Simulation summary

r2SCAN+rVV10 predicts that LaCuO2 (01-12) (R-3m) with a MoP (10-10) (P-6m2) overlayer has a shortest film–substrate distance of 1.58 Å and an interface dipole Δ of 0.848 eV.
r2SCAN+rVV10 gives P6/mmm YSi2(10-11) on P-3m1 SrMg2As2(0001) a shortest film–substrate distance of 2.69 Å and an interface dipole Δ of 0.55 eV.